Calculated properties

According to GGA-PBEsol, Ba2Bi2O5 (P4/mmm) has a volume of the unit cell of 159.8 Å³, a number of formula units Z of 1 and a volume per atom of 17.76 Å³.